[r²SCAN] MgMoB4 (Cmmm): conventional cell volume (24 atoms) = 233.5 Å³
[r²SCAN] La2Al3Sn (Pmm2): conventional cell volume (Z = 1) = 157.6 Å³, volume per atom = 26.27 Å³
[SevenNet-l3i5 (machine-learned potential)] La6As3BiSb2 (C2/m): conventional cell volume (Z = 2) = 785.8 Å³, volume per atom = 32.74 Å³
[MACE-MPA-0 (machine-learned potential)] MnAg2 (Pnma): conventional cell volume = 205.6 Å³, number of formula units Z = 4
[PET-OMAD-S (machine-learned potential)] MgCu2Ga (Fm-3m): conventional cell volume = 218.6 Å³, number of atoms in the cell = 16
[HSE] LaBi2O4Cl (P4/mmm): conventional cell volume (Z = 1) = 142.8 Å³, volume per atom = 17.85 Å³
[r2SCAN+rVV10] SrBe2N2 (I4/mcm): conventional cell volume = 234.8 Å³, number of formula units Z = 4
[HSEsol] Cs2SrMnBr6 (Fm-3m): conventional cell volume (40 atoms) = 1407 Å³
[PET-OMat-S (machine-learned potential)] MgCo6P4 (P-6m2): conventional cell volume = 125.1 Å³, number of atoms in the cell = 11, volume per atom = 11.37 Å³
[r²SCAN] HfNbGe2 (P4/mmm): conventional cell volume = 75.54 Å³, number of formula units Z = 1
[r²SCAN] Ti5Co4In (P4/mmm): conventional cell volume = 145.2 Å³, number of atoms in the cell = 10, volume per atom = 14.52 Å³
[r2SCAN+D4] RhPb (P6/mmm): conventional cell volume = 124.4 Å³, number of atoms in the cell = 6
[GGA-PBEsol] AlB2-type YSi2: conventional cell volume (Z = 1) = 55.78 Å³
[GGA-PBE] K3TaS4 (I-43m): conventional cell volume (Z = 2) = 485.9 Å³
[r²SCAN] ZnMoO4 (P21/c): conventional cell volume (Z = 4) = 627.1 Å³
[PBE+D3] Hg2SeTe (R3m): conventional cell volume (hexagonal axes) = 391.7 Å³, number of formula units Z = 3